Computed values

1. tetragonal CoPdAl2 in No. 123: r²SCAN λ at the reflectance dip 520 nm, dip reflectance 34 %
2. cubic Ba2NiPtO6 in No. 225: r²SCAN+U λ at the reflectance dip 580 nm, dip reflectance 6 %